In4As3P (P-43m), interstitial Na by r²SCAN+rVV10 -> volume that one added Na atom takes up 21.2 Å³, change of the cell's net moment with one Na atom added 0.00 μB